DFT results

tetragonal NdVO<sub>4</sub> | DFT (r2SCAN) (remark: 4f moments left out) | net magnetic moment: 0.00 μB/formula unit
orthorhombic MgMn<sub>2</sub>B<sub>4</sub> (Immm) | DFT (r2SCAN) | net magnetic moment: 0.00 μB/formula unit
orthorhombic Nd<sub>2</sub>ThSi<sub>4</sub> (Immm) | DFT (r2SCAN) (remark: 4f moments left out) | net magnetic moment: 0.00 μB/formula unit
tetragonal YCdPb (I4/mmm) | DFT (r2SCAN) | net magnetic moment: 0.00 μB/formula unit
Rh4SnSb (Pmn21) | DFT (r2SCAN) | net magnetic moment: 0.00 μB/formula unit
tetragonal Ba<sub>3</sub>Hf<sub>2</sub>O<sub>7</sub> (I4/mmm) | r²SCAN+U | net magnetic moment: 0.00 μB/formula unit
Bi2NiO6 (P42/mnm) | DFT (r2SCAN) | net magnetic moment: 0.00 μB/formula unit
Ti10C9Sb2 (R-3m) | DFT (r2SCAN) | net magnetic moment: 0.00 μB/formula unit